Computed values

We ran r2SCAN+rVV10 on CsBBr3 (Pnnm) and found that its c-axis electron effective mass is 0.43 m_e, its electron effective mass along [010] is 0.62 m_e and its effective mass of electrons along the crystallographic a axis is 0.81 m_e.